formula  case  theory  binding energy (positive if they attract) (C_P(-1) + C_P(-1) → C_P–C_P(-2)) [eV]
zinc-blende indium monophosphide  (C(P) + C(P)) complex  r²SCAN  -0.37